| formula | symmetry | system | functional | average distance from Sr to its 9 nearest neighbors [Å] | average distance from Ba to its 9 nearest neighbors [Å] |
|---|---|---|---|---|---|
| BaSrC$_4$ | C2/m, no. 12 | superlattice period 2 + 2 | HSE06 | 2.946 | 3.065 |